{"formula": "CaFe2Si2", "sg": "I4/mmm", "xc": "hybrid DFT (HSE06)", "remark": "other calculations of this phase find no net moment", "net moment per formula unit [μB]": 4.82}
{"formula": "fluorite-type PtGa2", "sg": "Fm-3m", "xc": "DFT (r2SCAN)", "net moment per formula unit [μB]": 0.00}
{"formula": "PbFCl-type SrClF", "xc": "DFT (r2SCAN)", "net moment per formula unit [μB]": 0.00}
{"formula": "trigonal Ir1 Mo2 O6", "sg": "P-3m1", "xc": "DFT-PBEsol", "remark": "not the ground state", "net moment per formula unit [μB]": 3.72}
{"formula": "cubic Fe1 V3", "sg": "Fm-3m", "xc": "DFT (r2SCAN)", "net moment per formula unit [μB]": 0.70}
{"formula": "Zr3WRe5", "sg": "R-3", "xc": "DFT (r2SCAN)", "net moment per formula unit [μB]": 0.00}
{"formula": "Mn2AlB2 MAB phase", "sg": "Cmmm", "xc": "DFT-PBE", "remark": "other calculations of this phase find no net moment", "net moment per formula unit [μB]": 0.87}
{"formula": "orthorhombic Ba1 Ga5 Si3", "sg": "Pbcm", "xc": "DFT (r2SCAN)", "net moment per formula unit [μB]": 0.00}